According to r2SCAN+U+rVV10 shifted to the HSE06 gap, Rb3CrBr6 in R-3c has a RI (long-wavelength limit) of 1.77, an optical dielectric constant of 3.14, a refractive index n (λ = 589 nm) of 1.83, a long-wavelength Δn of 0.009, a Δn(589 nm) of 0.009 and a reciprocal dispersive power of 16.

At the r2SCAN shifted to the HSE06 gap level, Rb4CaF6 in R-3c shows a RI (long-wavelength limit) of 1.43, an optical dielectric constant of 2.05, a refractive index n (λ = 589 nm) of 1.44, a long-wavelength Δn of 0.004, a Δn(589 nm) of 0.004 and a reciprocal dispersive power of 97.

According to r2SCAN+U shifted to the HSE06 gap, quadruple perovskite BiCu3Cr4O12 in Im-3 has a RI (long-wavelength limit) of 3.10, an optical dielectric constant of 9.63, a refractive index n (λ = 589 nm) of 3.64, a direct-transition absorption onset at α = 1 × 10⁴ cm⁻¹ of 1.76 eV, a theoretical absorption onset relative to the band gap of 0.17 eV and a direct-transition absorption onset at α = 10 × 10⁴ cm⁻¹ of 1.81 eV.

At the r2SCAN+rVV10 shifted to the HSE06 gap level, SCl2 (sulfur dichloride) in P212121 shows a RI (long-wavelength limit) of 2.02, an optical dielectric constant of 4.07, a refractive index n (λ = 589 nm) of 2.12, a long-wavelength Δn of 0.358, a Δn(589 nm) of 0.425 and a reciprocal dispersive power of 12.

At the r2SCAN shifted to the HSE06 gap level, Li4Tm3YS8 in R-3m shows a RI (long-wavelength limit) of 2.31, an optical dielectric constant of 5.36, a refractive index n (λ = 589 nm) of 2.43, a long-wavelength Δn of 0.092, a Δn(589 nm) of 0.114 and a reciprocal dispersive power of 16.

According to r2SCAN+rVV10 shifted to the HSE06 gap, LiTlCdTe2 in C2/m has a RI (long-wavelength limit) of 2.87, an optical dielectric constant of 8.23, a refractive index n (λ = 589 nm) of 3.43, a long-wavelength Δn of 0.235, a Δn(589 nm) of 0.514 and a direct-transition absorption onset at α = 1 × 10⁴ cm⁻¹ of 2.14 eV.

According to r2SCAN+U shifted to the HSE06 gap, Cs2ZnFe3F12 in C2/m has a RI (long-wavelength limit) of 1.58, an optical dielectric constant of 2.48, a refractive index n (λ = 589 nm) of 1.58, a long-wavelength Δn of 0.078, a Δn(589 nm) of 0.036 and a direct-transition absorption onset at α = 1 × 10⁴ cm⁻¹ of 1.25 eV.

At the r2SCAN shifted to the HSE06 gap level, Cd2ZnTeO6 in R3 shows a RI (long-wavelength limit) of 2.03, an optical dielectric constant of 4.11, a refractive index n (λ = 589 nm) of 2.08, a long-wavelength Δn of 0.036, a Δn(589 nm) of 0.036 and a direct-transition absorption onset at α = 1 × 10⁴ cm⁻¹ of 3.48 eV.

At the r2SCAN shifted to the HSE06 gap level, Ag3Sn2Ge3P6 in I-43m shows a RI (long-wavelength limit) of 4.38, an optical dielectric constant of 19.2, a refractive index n (λ = 589 nm) of 4.44, a direct-transition absorption onset at α = 1 × 10⁴ cm⁻¹ of 0.53 eV, a theoretical absorption onset relative to the band gap of 0.03 eV and a direct-transition absorption onset at α = 10 × 10⁴ cm⁻¹ of 1.13 eV.

At the r2SCAN+U shifted to the HSE06 gap level, BaNiCo3O8 in R-3m shows a RI (long-wavelength limit) of 2.79, an optical dielectric constant of 7.81, a refractive index n (λ = 589 nm) of 2.19, a long-wavelength Δn of 0.931, a Δn(589 nm) of 0.028 and a direct-transition absorption onset at α = 1 × 10⁴ cm⁻¹ of 1.18 eV.

At the r2SCAN+U shifted to the HSE06 gap level, Sr2CrO4 in P21/m shows a RI (long-wavelength limit) of 1.89, an optical dielectric constant of 3.57, a refractive index n (λ = 589 nm) of 1.93, a long-wavelength Δn of 0.115, a Δn(589 nm) of 0.137 and a reciprocal dispersive power of 26.

At the r2SCAN+U shifted to the HSE06 gap level, Li2CrO2F in P-3m1 shows a RI (long-wavelength limit) of 1.83, an optical dielectric constant of 3.36, a refractive index n (λ = 589 nm) of 1.86, a long-wavelength Δn of 0.113, a Δn(589 nm) of 0.125 and a reciprocal dispersive power of 39.

At the r2SCAN shifted to the HSE06 gap level, YBiSiO5 in Pbca shows a RI (long-wavelength limit) of 1.97, an optical dielectric constant of 3.89, a refractive index n (λ = 589 nm) of 2.01, a long-wavelength Δn of 0.009, a Δn(589 nm) of 0.011 and a reciprocal dispersive power of 35.

According to r2SCAN+U shifted to the HSE06 gap, SrV4O10 in Cm has a RI (long-wavelength limit) of 2.43, an optical dielectric constant of 5.92, a refractive index n (λ = 589 nm) of 2.57, a long-wavelength Δn of 0.612, a Δn(589 nm) of 1.063 and a direct-transition absorption onset at α = 1 × 10⁴ cm⁻¹ of 1.69 eV.

At the r2SCAN+U shifted to the HSE06 gap level, Cs2CaMnF6 in Fm-3m shows a RI (long-wavelength limit) of 1.54, an optical dielectric constant of 2.37, a refractive index n (λ = 589 nm) of 1.55, a reciprocal dispersive power of 83, a direct-transition absorption onset at α = 1 × 10⁴ cm⁻¹ of 7.53 eV and a theoretical absorption onset relative to the band gap of 1.54 eV.

According to r2SCAN shifted to the HSE06 gap, ordered PtSe0.5S0.5 in P-4m2 has a RI (long-wavelength limit) of 3.34, an optical dielectric constant of 11.2, a refractive index n (λ = 589 nm) of 3.97, a long-wavelength Δn of 0.598, a Δn(589 nm) of 1.151 and a direct-transition absorption onset at α = 1 × 10⁴ cm⁻¹ of 1.90 eV.